Simulation summary

* NiPSe (space group Pmn2₁): DFT-HSE06 electronic density of states near the Fermi level (within about 0.2 eV) 0.404 states/eV per atom
* Mg₃Au₄ (space group R3̄): DFT-r2SCAN N(E_F) including spin-orbit coupling 0.27 per eV per atom
* LaAu2(SO4)4 (space group C2/m), at 600 K: DFT-r2SCAN Λ_median of heat-carrying phonons 7.7 nm, median velocity of the phonons responsible for heat conduction 2.2 km/s, median phonon lifetime (heat-carrying modes) 3.5 ps
* LaGaOSe₂ (space group Pca2₁): DFT-r2SCAN largest eigenvalue of κ_lat (r2SCAN, phonon BTE, T = 300 K) 5.25 W/(m·K)
* Cs₂KCl₃ (space group P3̄m1): r2SCAN+rVV10 absolute value of eQV_zz/h at the potassium nucleus 1.48 MHz, maximum potassium nuclear quadrupole resonance (NQR) frequency 0.741 MHz
* Ba₃TiO₅ (space group P4/ncc): DFT-HSE06 enthalpy of formation -3.00 eV/atom
* CePuO₅ (space group C2/c): r2SCAN+U volume per atom 16.0 Å³/atom
* Cs₂K₂TeO₅ (space group P4₂/mnm): DFT-r2SCAN conduction-band effective mass parallel to the ab plane 0.54 m_e, electron effective mass m_e* along the c direction 0.48 m_e
* kravtsovite (PdAg₂S): HSE06 with spin–orbit coupling undoped conductivity σ divided by scattering time τ at 300 K 84 ×10¹⁸ per Ω m s, undoped conductivity σ divided by scattering time τ at 600 K 85 ×10¹⁸ per Ω m s, undoped conductivity σ divided by scattering time τ at 900 K 87 ×10¹⁸ per Ω m s
* MgZnSe₂ (space group P4̄m2), T/K = 300: r2SCAN+rVV10 size of cubic forces relative to harmonic forces in per cent for classical thermal motion 21, percent of heat-carrying phonon scattering due to four-phonon processes 18, coherences' conductivity κ_C as a percentage of total lattice thermal conductivity 0.00
* VNiP (space group P6̄2m): DFT-r2SCAN K_0 179 GPa
* Ba₂YCu₂InO₇ (space group P4/mmm): DFT-r2SCAN net magnetization 0.00 Bohr magnetons per atom
* YbAl₂S₄ (space group Cccm): DFT-r2SCAN electron DOS mass m_de 0.91 m_e, electron effective density of states (Nc) at 300 K 2.2e+19 per cm³, energy separation to the next conduction band 0.25 eV, ΔE(VB1–VB2) 0.00 eV
* antiferrodistortive SrTiO₃, substitutional nickel impurity at the titanium site (Ni_{Ti}): r2SCAN with HSE06 band edges (remark: further charges may be stable; By its imaginary polar vibration the perfect crystal would distort at 0 K, and these numbers are for the undistorted form) ZPL of the conduction-band-to-defect transition (initial charge state 0) 1.90 eV, Franck–Condon relaxation energy on electron trapping by the 0 charge state 0.94 eV, average phonon energy for electron capture in charge state 0 78 meV, lower bound on the Huang–Rhys factor S for electron capture in charge state 0 12.1, emission peak energy for radiative electron capture in charge state 0 0.96 eV
* MnF2 (space group C2/m): r2SCAN+U K_0 95 GPa [experimental value: MnF2 (P42/mnm): bulk modulus 88.3 GPa (ultrasonics)]
* SiAs₅ (space group P2/m): r2SCAN+rVV10 net magnetization 0.00 Bohr magnetons per atom